CsCl-type RuSi (space group Pm-3m)
functional: DFT-PBEsol
volume of the unit cell (2 atoms): 24.64 Å³

Sr2Ca2IBr7 (space group Cm)
functional: PET-OMat-S+D3(BJ) (machine-learned potential)
volume of the unit cell: 853.7 Å³
number of formula units Z: 2

NiCuAl2 (space group Fm-3m)
functional: DFT-PBEsol
volume of the unit cell (Z = 4): 195.6 Å³
volume per atom: 12.23 Å³

ZrSi2O6 (space group C2)
functional: DFT-PBEsol
volume of the unit cell: 280.6 Å³
number of formula units Z: 2